DFT results

When InGeSe₃ (space group P3̄1m) is calculated with r2SCAN+rVV10, the dω/dP of the highest-frequency phonon is 3.1 cm-1/GPa, the −d ln ω_max/d ln V is 0.25, the lowest mode gamma of vibrations at 50 cm-1 or higher is -0.2 and the modulus of volume elasticity is 26 GPa.
When Ga4SnSb2Te (space group I-42m) is calculated with r2SCAN+rVV10, the dω/dP of the highest-frequency phonon is 5.2 cm-1/GPa, the −d ln ω_max/d ln V is 1.10, the lowest mode gamma of vibrations at 50 cm-1 or higher is -1.9 and the modulus of volume elasticity is 51 GPa.
When Sr₂LaIrO₆ (space group R3̄) is calculated with r²SCAN, the dω/dP of the highest-frequency phonon is 6.5 cm-1/GPa, the −d ln ω_max/d ln V is 1.13, the lowest mode gamma of vibrations at 50 cm-1 or higher is 0.01 and the modulus of volume elasticity is 128 GPa.
We ran r2SCAN+U on LuVO₃ perovskite and found that its dω/dP of the highest-frequency phonon is 4.2 cm-1/GPa, its −d ln ω_max/d ln V is 1.30, its lowest mode gamma of vibrations at 50 cm-1 or higher is 0.64 and its modulus of volume elasticity is 202 GPa.
When Na₂Ti₃O₇ (space group P2₁/m) is calculated with r²SCAN, the dω/dP of the highest-frequency phonon is 6.8 cm-1/GPa, the −d ln ω_max/d ln V is 0.75, the lowest mode gamma of vibrations at 50 cm-1 or higher is 0.02 and the modulus of volume elasticity is 101 GPa.
When Gd₃RuO₇ (space group Cmc2₁) is calculated with r²SCAN, the dω/dP of the highest-frequency phonon is 4.0 cm-1/GPa, the −d ln ω_max/d ln V is 0.63, the lowest mode gamma of vibrations at 50 cm-1 or higher is -6.9 and the modulus of volume elasticity is 122 GPa.
We ran r²SCAN on M'-type YTaO₄ and found that its dω/dP of the highest-frequency phonon is 3.2 cm-1/GPa, its −d ln ω_max/d ln V is 0.59, its lowest mode gamma of vibrations at 50 cm-1 or higher is -0.72 and its modulus of volume elasticity is 150 GPa.
We ran r²SCAN on In2TiO5 (space group Pnma) and found that its dω/dP of the highest-frequency phonon is 3.0 cm-1/GPa, its −d ln ω_max/d ln V is 0.67, its lowest mode gamma of vibrations at 50 cm-1 or higher is -0.7 and its modulus of volume elasticity is 181 GPa.
We ran r2SCAN+U on Co(VO)₂(PO₄)₂ (space group P2₁/c) and found that its dω/dP of the highest-frequency phonon is 2.6 cm-1/GPa, its −d ln ω_max/d ln V is 0.20 and its modulus of volume elasticity is 88 GPa.
When Y2SiO5 (space group P21/c) is calculated with r²SCAN, the dω/dP of the highest-frequency phonon is 6.8 cm-1/GPa, the −d ln ω_max/d ln V is 0.98, the lowest mode gamma of vibrations at 50 cm-1 or higher is -4.0 and the modulus of volume elasticity is 150 GPa. In the lab, Y2SiO5 (X2, C2/c) shows a bulk modulus of 108 GPa (ceramic).
We ran r2SCAN+rVV10 on Zn₃(AsO₄)₂·8H₂O (space group C2/m) and found that its dω/dP of the highest-frequency phonon is -21.3 cm-1/GPa, its −d ln ω_max/d ln V is -0.29, its lowest mode gamma of vibrations at 50 cm-1 or higher is -0.36 and its modulus of volume elasticity is 47 GPa.
We ran r²SCAN on Nb₃Al₂N (space group P4₁32) and found that its dω/dP of the highest-frequency phonon is 5.2 cm-1/GPa, its −d ln ω_max/d ln V is 1.79, its lowest mode gamma of vibrations at 50 cm-1 or higher is 1.2 and its modulus of volume elasticity is 207 GPa.
We ran r²SCAN on Ti3Te4 (space group C2/m) and found that its dω/dP of the highest-frequency phonon is 5.0 cm-1/GPa, its −d ln ω_max/d ln V is 0.96 and its modulus of volume elasticity is 51 GPa.
When BaSn(PO₄)₂ (space group C2/m) is calculated with r²SCAN, the dω/dP of the highest-frequency phonon is 3.8 cm-1/GPa, the −d ln ω_max/d ln V is 0.19, the lowest mode gamma of vibrations at 50 cm-1 or higher is -0.1 and the modulus of volume elasticity is 58 GPa.
When RuZn₃ (space group I4/mmm) is calculated with r²SCAN, the dω/dP of the highest-frequency phonon is 3.3 cm-1/GPa, the −d ln ω_max/d ln V is 2.10, the lowest mode gamma of vibrations at 50 cm-1 or higher is 1.5 and the modulus of volume elasticity is 151 GPa.
We ran r2SCAN+rVV10 on Na₂Se₂ (space group P6₃/mmc) and found that its dω/dP of the highest-frequency phonon is 2.9 cm-1/GPa, its −d ln ω_max/d ln V is 0.31, its lowest mode gamma of vibrations at 50 cm-1 or higher is 0.27 and its modulus of volume elasticity is 26 GPa.
We ran r²SCAN on Pd₅Se (space group C2/m) and found that its dω/dP of the highest-frequency phonon is 2.8 cm-1/GPa, its −d ln ω_max/d ln V is 2.07, its lowest mode gamma of vibrations at 50 cm-1 or higher is 1.7 and its modulus of volume elasticity is 156 GPa.
We ran r²SCAN on alpha-ZnMoO₄ and found that its dω/dP of the highest-frequency phonon is 4.8 cm-1/GPa, its −d ln ω_max/d ln V is 0.33, its lowest mode gamma of vibrations at 50 cm-1 or higher is -1.5 and its modulus of volume elasticity is 70 GPa.
When Mn₂HfWO₈ (space group Cmmm) is calculated with r2SCAN+U, the dω/dP of the highest-frequency phonon is 3.1 cm-1/GPa, the −d ln ω_max/d ln V is 0.53, the lowest mode gamma of vibrations at 50 cm-1 or higher is -3.9 and the modulus of volume elasticity is 140 GPa.
We ran r²SCAN on Sc3CSb (space group Pm-3m) and found that its dω/dP of the highest-frequency phonon is 8.0 cm-1/GPa, its −d ln ω_max/d ln V is 1.68, its lowest mode gamma of vibrations at 50 cm-1 or higher is 0.79 and its modulus of volume elasticity is 106 GPa.
We ran r²SCAN on ZnPtF₆ (space group R3̄) and found that its dω/dP of the highest-frequency phonon is 2.8 cm-1/GPa, its −d ln ω_max/d ln V is 0.18, its lowest mode gamma of vibrations at 50 cm-1 or higher is -0.04 and its modulus of volume elasticity is 39 GPa.
When 2H-AgCoO₂ (space group P6₃/mmc) is calculated with r2SCAN+U, the dω/dP of the highest-frequency phonon is 4.7 cm-1/GPa, the −d ln ω_max/d ln V is 1.27, the lowest mode gamma of vibrations at 50 cm-1 or higher is -0.8 and the modulus of volume elasticity is 185 GPa.
We ran r²SCAN on CaNb₄O₁₁ (space group P6₃22) and found that its dω/dP of the highest-frequency phonon is 5.1 cm-1/GPa, its −d ln ω_max/d ln V is 1.01, its lowest mode gamma of vibrations at 50 cm-1 or higher is -1.67 and its modulus of volume elasticity is 176 GPa.
When CuZn₂AlTe₄ (space group I4̄2m) is calculated with r2SCAN+rVV10, the dω/dP of the highest-frequency phonon is 7.2 cm-1/GPa, the −d ln ω_max/d ln V is 1.29, the lowest mode gamma of vibrations at 50 cm-1 or higher is -1.4 and the modulus of volume elasticity is 55 GPa.